DFT results

| compound | symmetry | method | result |
|---|---|---|---|
| rhombohedral AlBiO3 | R3c, rhombohedral | GGA-PBEsol | cell volume (hexagonal axes) 329.9 Å³; number of formula units Z 6 |
| scandium zirconium germanide ScZrGe2 | Pmc2_1, orthorhombic | r²SCAN | cell volume (Z = 2) 151.3 Å³ |
| TaNbP2 | C2 | PET-MAD-S 1.6 (machine-learned potential) | cell volume 126.8 Å³; number of formula units Z 2 |
| strontium scandium bismuth oxide Sr2ScBiO6 | Fm-3m, cubic | TM | cell volume (Z = 4) 567.6 Å³ |
| AgGaMgSSe2 | P1, triclinic | GGA-PBEsol | cell volume (Z = 2) 285.4 Å³; volume per atom 23.78 Å³ |
| MgGeBi2 | I-42d | MACE-MPA-0 (machine-learned potential) | cell volume (Z = 4) 564.7 Å³; volume per atom 35.30 Å³ |
| intermetallic Sc3Pt2Zn | P4/mmm, tetragonal | LDA | cell volume 101.9 Å³; number of formula units Z 1 |
| O6SeSrZr | P312, trigonal | r²SCAN | cell volume 125.7 Å³; number of formula units Z 1 |
| sodium promethium holmium sulfide Na2PmHoS4 | P2/m, monoclinic | r²SCAN | cell volume 185.7 Å³; number of atoms in the cell 8 |
| FePS3 | C2/m, monoclinic | PBE0 | cell volume (Z = 4) 449.2 Å³ |
| Cs2Mg2PBi | P4mm | GGA-PBEsol | cell volume 194.9 Å³; number of atoms in the cell 6 |
| intermetallic Co2AgCu2 | R-3m, rhombohedral | EAM (force field) | cell volume (hexagonal axes, Z = 3) 193.8 Å³ |
| SrAuN | Pnma | r2SCAN+rVV10 | cell volume (12 atoms) 220.1 Å³; volume per atom 18.34 Å³ |
| C3GaNSn3 | Pm, monoclinic | r²SCAN | cell volume 119.5 Å³; number of atoms in the cell 8; volume per atom 14.94 Å³ |
| ordered Ga1.5Al0.5NAs | P3m1, trigonal | GGA-PBE | cell volume (8 atoms) 135.8 Å³ |
| manganese chromium selenide Mn3CrSe6 | R-3, rhombohedral | r²SCAN | cell volume (hexagonal axes) 632.4 Å³; number of formula units Z 3 |
| post-aragonite CO3Sr | - | GGA-PBEsol | cell volume (Z = 2) 114.6 Å³ |
| CdCs2Se3SnTe | Cm, monoclinic | r²SCAN | cell volume (Z = 2) 573.7 Å³ |
| barium platinum arsenide BaPt2As | I-42d, tetragonal | r²SCAN | cell volume (16 atoms) 442.2 Å³ |
| SSe7Sn3Ti | P3m1, trigonal | PET-OMat-S+D3(BJ) (machine-learned potential) | cell volume 289.7 Å³; number of formula units Z 1; volume per atom 24.15 Å³ |
| Al2C2NTi5 | R-3m, rhombohedral | r²SCAN | cell volume (hexagonal axes, Z = 3) 385.8 Å³; volume per atom 12.86 Å³ |
| Ti6C5 | C2/m | PET-OMat-S (machine-learned potential) | cell volume (Z = 2) 246.5 Å³; volume per atom 11.20 Å³ |
| L12 HfIr3 | - | GGA-PBEsol | cell volume (Z = 1) 60.27 Å³ |
| ErFeO3 | Pnma | RPBE | cell volume 231.6 Å³; number of formula units Z 4 |